Calculated properties

Calculations on Mn2SiSe4 olivine (for T = 600 K) with DFT-r2SCAN yield a Λ_median of heat-carrying phonons of 11 nm, a median v_g (heat carriers) of 2.1 km s⁻¹ and a median τ_ph (heat carriers) of 4.4 ps.